r²SCAN shifted to the HSE06 gap run on ordered Cd₀.₂₅Zn₀.₇₅Se (P4̄3m, no. 215) finished: direct contribution to the absorption coefficient at 589 nm = 0.52 per μm, η_max of an ideal 0.5 μm thick solar cell (direct transitions only) = 19.5 %
r²SCAN+U shifted to the HSE06 gap run on Cl6 Cs2 K1 U1 (Fm3̄m, no. 225) finished: direct contribution to the absorption coefficient at 589 nm = 0.00 per μm, η_max of an ideal 0.5 μm thick solar cell (direct transitions only) = 4.0 %
r²SCAN shifted to the HSE06 gap + SOC run on Au1 Ba1 Bi1 Sr1 (F4̄3m, no. 216) finished: direct contribution to the absorption coefficient at 589 nm = 59 per μm, η_max of an ideal 0.5 μm thick solar cell (direct transitions only) = 13.0 %
r²SCAN+rVV10 shifted to the HSE06 gap run on Au3TaTe4 (P-43m) finished: direct contribution to the absorption coefficient at 589 nm = 9.7 per μm, η_max of an ideal 0.5 μm thick solar cell (direct transitions only) = 18.0 %